* hexagonal Sc$_3$Ru$_2$PdSn$_3$ [P$\bar{6}$2m, no. 189]: r2SCAN elastic constant (C11) 211 GPa, elastic constant (C12) 106 GPa, elastic constant (C13) 96.6 GPa, elastic constant (C33) 146 GPa, elastic constant (C44) 60.9 GPa
* monoclinic CH$_3$Cl$_3$Te [P2$_1$/c, no. 14]: r2SCAN+rVV10 elastic constant (C44) 6.6 GPa, elastic constant (C55) 5.2 GPa, elastic constant (C66) 4.5 GPa, elastic constant (C15) -0.2 GPa, elastic constant (C25) 0.5 GPa, elastic constant (C35) -1.5 GPa
* orthorhombic K$_2$Ce$_2$S$_5$ [Cmce, no. 64]: r2SCAN+rVV10 elastic constant (C44) 37.0 GPa, elastic constant (C55) 17.2 GPa, elastic constant (C66) 12.0 GPa
* Cr2Al [I4/mmm]: r2SCAN elastic constant (C11) 255 GPa, elastic constant (C12) 68.4 GPa, elastic constant (C13) 55.3 GPa, elastic constant (C33) 209 GPa, elastic constant (C44) 144 GPa, elastic constant (C66) 145 GPa
* C16H12FeN8 [C2/c]: r2SCAN+rVV10 elastic constant (C44) 6.7 GPa, elastic constant (C55) 11.3 GPa, elastic constant (C66) 4.4 GPa, elastic constant (C15) 7.6 GPa, elastic constant (C25) 1.4 GPa, elastic constant (C35) 10.3 GPa
* Bi2FeInO6 [R3]: r2SCAN+U elastic constant (C15) 7.0 GPa
* tetragonal ScHfZnAl [P4mm, no. 99]: r2SCAN elastic constant (C11) 129 GPa, elastic constant (C12) 84.0 GPa, elastic constant (C13) 93.2 GPa, elastic constant (C33) 110 GPa, elastic constant (C44) 93.8 GPa, elastic constant (C66) 86.8 GPa
* cubic CrZn$_7$ [Fm$\bar{3}$m, no. 225]: r2SCAN elastic constant (C11) 135 GPa, elastic constant (C12) 68.9 GPa, elastic constant (C44) 51.3 GPa
* orthorhombic K$_2$NaInBi$_2$ [Ibam, no. 72]: r2SCAN+rVV10 elastic constant (C11) 34.8 GPa, elastic constant (C12) 13.2 GPa, elastic constant (C13) 9.3 GPa, elastic constant (C22) 31.0 GPa, elastic constant (C23) 12.4 GPa, elastic constant (C33) 33.4 GPa
* tetragonal Ti$_6$FeIr [I4/mmm, no. 139]: r2SCAN elastic constant (C11) 182 GPa, elastic constant (C12) 98.0 GPa, elastic constant (C13) 109 GPa, elastic constant (C33) 182 GPa, elastic constant (C44) 75.9 GPa, elastic constant (C66) 79.0 GPa
* orthorhombic Hf$_4$ZnN$_2$ [Cmcm, no. 63]: r2SCAN elastic constant (C44) 105 GPa, elastic constant (C55) 137 GPa, elastic constant (C66) 159 GPa
* tetragonal Pt$_8$Si [I4/mmm, no. 139]: r2SCAN elastic constant (C11) 353 GPa, elastic constant (C12) 202 GPa, elastic constant (C13) 248 GPa, elastic constant (C33) 299 GPa, elastic constant (C44) 77.5 GPa, elastic constant (C66) 21.4 GPa
* monoclinic BaCaGaGeN [P2$_1$/m, no. 11]: r2SCAN elastic constant (C46) -0.7 GPa
* monoclinic MnV$_2$O$_6$ [C2/m, no. 12]: r2SCAN+U elastic constant (C11) 59.5 GPa, elastic constant (C12) 10.7 GPa, elastic constant (C13) 20.2 GPa, elastic constant (C22) 177 GPa, elastic constant (C23) 60.2 GPa, elastic constant (C33) 92.8 GPa
* orthorhombic Ti$_5$NbIr$_6$ [Immm, no. 71]: r2SCAN elastic constant (C44) 109 GPa, elastic constant (C55) 98.9 GPa, elastic constant (C66) 99.8 GPa
* orthorhombic IrPdGe$_2$ [Pmn2$_1$, no. 31]: r2SCAN elastic constant (C44) 104 GPa, elastic constant (C55) 81.3 GPa, elastic constant (C66) 89.9 GPa
* monoclinic Ca$_2$MgN$_2$ [P2$_1$/c, no. 14]: r2SCAN elastic constant (C44) 67.5 GPa, elastic constant (C55) 44.4 GPa, elastic constant (C66) 49.6 GPa, elastic constant (C15) 24.8 GPa, elastic constant (C25) 42.2 GPa, elastic constant (C35) 7.4 GPa
* cubic Y$_7$Sc [Fm$\bar{3}$m, no. 225]: r2SCAN elastic constant (C11) 56.0 GPa, elastic constant (C12) 29.2 GPa, elastic constant (C44) 36.1 GPa
* rhombohedral Co$_3$S$_8$ [R$\bar{3}$, no. 148]: r2SCAN elastic constant (C15) -0.7 GPa
* orthorhombic BaZn$_2$Al [Cmcm, no. 63]: r2SCAN (remark: elastically unstable) elastic constant (C44) -2.7 GPa, elastic constant (C55) 31.2 GPa, elastic constant (C66) 7.7 GPa
* trigonal Sr$_6$RhPt$_2$ [P$\bar{3}$1m, no. 162]: r2SCAN elastic constant (C11) 48.1 GPa, elastic constant (C12) 21.9 GPa, elastic constant (C13) 23.4 GPa, elastic constant (C33) 48.3 GPa, elastic constant (C44) 16.9 GPa, elastic constant (C15) -3.6 GPa
* rhombohedral ZnCoF$_6$ [R$\bar{3}$, no. 148]: r2SCAN+U elastic constant (C11) 76.8 GPa, elastic constant (C12) 2.5 GPa, elastic constant (C13) 39.3 GPa, elastic constant (C33) 115 GPa, elastic constant (C44) 51.5 GPa, elastic constant (C14) -21.0 GPa
* triclinic V$_5$O$_{12}$ [P1, no. 1]: r2SCAN+U elastic constant (C45) 5.8 GPa, elastic constant (C46) 5.0 GPa, elastic constant (C56) 2.4 GPa
* orthorhombic Sc$_2$WRu$_3$ [Cmmm, no. 65]: r2SCAN elastic constant (C44) 93.3 GPa, elastic constant (C55) 83.4 GPa, elastic constant (C66) 120 GPa
* beta-CdIn$_2$Se$_4$ [I$\bar{4}$, no. 82]: r2SCAN+rVV10 and r2SCAN elastic constant (C11) 44.5 GPa, elastic constant (C12) 26.1 GPa, elastic constant (C13) 28.5 GPa, elastic constant (C33) 47.1 GPa, elastic constant (C44) 24.4 GPa, elastic constant (C66) 23.5 GPa
* monoclinic C$_7$H$_3$BrFNO$_3$ [P2$_1$, no. 4]: r2SCAN+rVV10 elastic constant (C44) 9.4 GPa, elastic constant (C55) 16.2 GPa, elastic constant (C66) 13.8 GPa, elastic constant (C15) -6.7 GPa, elastic constant (C25) 0.5 GPa, elastic constant (C35) -11.0 GPa
* C6H2N2S2 [P-1]: r2SCAN+rVV10 elastic constant (C44) 5.8 GPa, elastic constant (C55) 13.2 GPa, elastic constant (C66) 10.5 GPa, elastic constant (C14) -1.7 GPa, elastic constant (C15) 7.9 GPa, elastic constant (C16) -1.6 GPa
* triclinic CuMoO$_4$ [P$\bar{1}$, no. 2]: r2SCAN elastic constant (C45) 9.2 GPa, elastic constant (C46) 2.2 GPa, elastic constant (C56) -9.9 GPa
* monoclinic Al$_2$Te$_3$ [Cc, no. 9]: r2SCAN+rVV10 elastic constant (C44) 17.8 GPa, elastic constant (C55) 17.2 GPa, elastic constant (C66) 21.9 GPa, elastic constant (C15) 7.0 GPa, elastic constant (C25) -6.9 GPa, elastic constant (C35) -1.6 GPa
* CaAg2Sn [Pmmn]: r2SCAN elastic constant (C11) 117 GPa, elastic constant (C12) 38.3 GPa, elastic constant (C13) 38.7 GPa, elastic constant (C22) 66.5 GPa, elastic constant (C23) 33.2 GPa, elastic constant (C33) 30.4 GPa
* monoclinic La$_3$Fe$_2$Sn$_4$ [C2/m, no. 12]: r2SCAN elastic constant (C11) 86.2 GPa, elastic constant (C12) 69.1 GPa, elastic constant (C13) 23.7 GPa, elastic constant (C22) 112 GPa, elastic constant (C23) 34.7 GPa, elastic constant (C33) 137 GPa
* UMo5O16 [P2]: r2SCAN+U elastic constant (C44) 43.4 GPa, elastic constant (C55) 58.2 GPa, elastic constant (C66) 45.8 GPa, elastic constant (C15) 0.2 GPa, elastic constant (C25) -1.8 GPa, elastic constant (C35) 0.4 GPa